Calculated properties

Mn4Rh3Pt (P4/mmm) by r2SCAN → B0 183 GPa
W3MoTe2Se6 (P-6m2), at a temperature of 600 K by r2SCAN+rVV10 → median mean free path (MFP) of heat-conducting phonons 62 nm, κ-weighted median phonon speed 2.5 km s⁻¹, τ_median of heat-conducting phonons 24 ps
Fe4ZrSi3 (P4/mmm) by HISS (remark: doubtful) → calculated Eg (direct) 1.089 eV
K2C2N8·2H2O (P21/c) by r2SCAN+rVV10 → D_calc 2.03 g/cm^3, energy relative to competing phases 174 meV atom⁻¹, E_coh per atom 4.40 eV per atom